Calculated properties

Compound & Symmetry & Case & Theory & Remark & Result \\
\hline
ordered In1.5Al0.5O3 & R-3, rhombohedral & V_O defect, 18f (0.02, 0.2, 0.4) & DD-RSH-CAM & further charges may be stable & (+2/+1) charge transition level above the VBM 3.65 eV; (+2/+1) charge transition level below the CBM 0.90 eV; (+1/0) charge transition level above the VBM 3.69 eV; (+1/0) charge transition level below the CBM 0.85 eV \\
TiNb2Ge & Cmcm & - & r²SCAN & - & unscreened Drude plasma energy 3.76 eV; minimum unscreened plasma energy over polarizations 2.74 eV; lowest volume plasmon energy Ep 19.47 eV; −ε1/ε2 at 633 nm 0.17; solar absorptance at zero transmittance 38 %; daylight transmittance of a 10 nm film 22 % \\